Calculated properties

| compound | symmetry | theory | result |
|---|---|---|---|
| Nb2Fe | Cmcm | r2SCAN | modulus of rigidity (G) 45 GPa; Young's modulus 123 GPa |
| LaRhPdSnAs | P4/nmm | r2SCAN | modulus of rigidity (G) 32.9 GPa; Young's modulus 90.2 GPa; lateral contraction ratio ν 0.37; mass per unit volume 8.63 g/cc; bulk modulus of elasticity 115 GPa |
| LaAuZnGa2 | I-4m2 | r2SCAN | modulus of rigidity (G) 42.4 GPa; Young's modulus 110 GPa; lateral contraction ratio ν 0.30; mass per unit volume 8.91 g/cc; bulk modulus of elasticity 90.5 GPa; universal elastic anisotropy index 0.23 |
| Ag3NOF10 | P1 | r2SCAN+rVV10 | modulus of rigidity (G) 9 GPa; Young's modulus 25 GPa |
| Cu3Ag2 | P4/nmm | r2SCAN | modulus of rigidity (G) 31 GPa; Young's modulus 86 GPa |
| Ca2MgSbO6 | P21/c | r2SCAN | modulus of rigidity (G) 58.3 GPa; Young's modulus 153 GPa; lateral contraction ratio ν 0.31; mass per unit volume 4.47 g/cc; bulk modulus of elasticity 133 GPa; universal elastic anisotropy index 0.06 |
| NaMgAlIrO6 | P312 | r2SCAN+rVV10 | modulus of rigidity (G) 32 GPa; Young's modulus 83 GPa |
| NbCo2B | P21/c | r2SCAN | modulus of rigidity (G) 150 GPa; Young's modulus 372 GPa; lateral contraction ratio ν 0.24; mass per unit volume 8.54 g/cc; bulk modulus of elasticity 241 GPa; universal elastic anisotropy index 0.18 |